Calculated properties

When VPt2Sb3 [Cm, monoclinic] is calculated with r2SCAN+rVV10, the cell volume is 3281 Å³, the number of formula units Z is 26 and the volume per atom is 21.03 Å³.

When Pd7Cu [Fm-3m, cubic] is calculated with BEEF-vdW, the unit-cell volume (32 atoms) is 492.7 Å³.

When ordered CdS0.5Se0.5 [P63mc, hexagonal] is calculated with PET-OMAD-S (machine-learned potential), the unit-cell volume is 211.1 Å³, the number of atoms in the cell is 8 and the volume per atom is 26.39 Å³.

We ran OFR2 on Co4Ni3Pd [P-6m2, hexagonal] and found that its volume of the conventional unit cell is 87.96 Å³, its number of atoms in the cell is 8 and its volume per atom is 10.99 Å³.

We ran DFT-LDA on InGaSe2 [P-6m2] and found that its unit cell volume (8 atoms) is 208.3 Å³ and its volume per atom is 26.04 Å³.

When ordered Hf0.8Ti0.2Se2 [C2/m, monoclinic] is calculated with r2SCAN+D3(BJ), the volume of the unit cell (30 atoms) is 734.5 Å³.

When TiIr2 [Cmmm, orthorhombic] is calculated with HSE, the unit-cell volume is 172.1 Å³ and the number of formula units Z is 4.

We ran r²SCAN on La2Ga2Sb [R-3m] and found that its volume of the conventional unit cell (hexagonal axes) is 424.2 Å³ and its number of atoms in the cell is 15.

We ran HSE on TiMoN [Imma] and found that its conventional cell volume (12 atoms) is 141.1 Å³.

We ran PET-OMat-S+D3(BJ) (machine-learned potential) on PbSb2O6-type SrSb2O6 [P-31m, trigonal] and found that its volume of the conventional unit cell (9 atoms) is 132.1 Å³.

We ran r2SCAN+D3(BJ) on TiNBr [R-3m, rhombohedral] and found that its unit cell volume (hexagonal axes) is 289.1 Å³, its number of atoms in the cell is 18 and its volume per atom is 16.06 Å³.

When Ga4O3 [P21/c, monoclinic] is calculated with r2SCAN+rVV10, the volume of the conventional unit cell (Z = 8) is 845.6 Å³.

When Y2Ni3Rh [R-3m, rhombohedral] is calculated with r²SCAN, the cell volume V (hexagonal axes, Z = 3) is 282.6 Å³.

When SnGeSb4Se8 [Cm, monoclinic] is calculated with GGA-PBE, the volume of the conventional unit cell is 818.9 Å³ and the number of formula units Z is 2.

We ran GGA-PBEsol on Sc4Ni8Pt8ZnAu3 [Fmm2] and found that its cell volume V (Z = 4) is 1402 Å³ and its volume per atom is 14.61 Å³.

When Y2Pd2Sn [C2/c, monoclinic] is calculated with r²SCAN, the volume of the unit cell (Z = 4) is 437.6 Å³.

We ran r2SCAN+U on Ca3Co5O10 [C2/m, monoclinic] and found that its volume of the unit cell is 385.6 Å³ and its number of formula units Z is 2.

We ran r²SCAN on Zr5Ru4In [P4/mmm, tetragonal] and found that its volume of the unit cell (Z = 1) is 183.0 Å³.

We ran r²SCAN on Li2NiSc2O5 [R3m, rhombohedral] and found that its unit cell volume (hexagonal axes, 30 atoms) is 299.7 Å³.

We ran GGA-PBEsol on Mo5B6 [Cmmm] and found that its volume of the conventional unit cell (22 atoms) is 214.0 Å³.

We ran r²SCAN on Ca6NiCdSn [Immm, orthorhombic] and found that its volume of the conventional unit cell (Z = 4) is 1093 Å³.

We ran GGA-PBEsol on HgZn3SeTe3 [P3m1, trigonal] and found that its unit-cell volume is 224.4 Å³ and its number of formula units Z is 1.

We ran r²SCAN on BaPdAlSi2 [I4mm, tetragonal] and found that its volume of the conventional unit cell (Z = 2) is 208.1 Å³ and its volume per atom is 20.81 Å³.

We ran revPBE on ZrWAlC [P-6m2, hexagonal] and found that its conventional cell volume is 122.0 Å³ and its number of atoms in the cell is 8.

When ordered GaSe0.75S0.25 [Pmc21, orthorhombic] is calculated with rVV10, the unit cell volume (16 atoms) is 398.7 Å³.

We ran GFN1-xTB (tight binding) on PbSi2N4 [R3m] and found that its cell volume V (hexagonal axes, Z = 6) is 452.5 Å³ and its volume per atom is 10.77 Å³.

When Ba2Sr6Au [Fm-3m, cubic] is calculated with PET-OMat-S (machine-learned potential), the unit cell volume is 1916 Å³, the number of formula units Z is 4 and the volume per atom is 53.22 Å³.

When W2Pt2AgAu [Imma, orthorhombic] is calculated with EAM (force field), the volume of the conventional unit cell is 392.4 Å³ and the number of formula units Z is 4.

We ran GGA-PBEsol on AgIn [P-6m2, hexagonal] and found that its unit cell volume (Z = 1) is 39.74 Å³.

When BaMg2Bi2 [P-3m1, trigonal] is calculated with r2SCAN+rVV10, the unit-cell volume (5 atoms) is 169.0 Å³.

When θ-TaN [P-6m2, hexagonal] is calculated with vdW-DF3-opt2, the unit cell volume (2 atoms) is 21.58 Å³.

When MnCu2 [Cmme, orthorhombic] is calculated with r²SCAN, the cell volume V is 299.0 Å³ and the number of formula units Z is 8.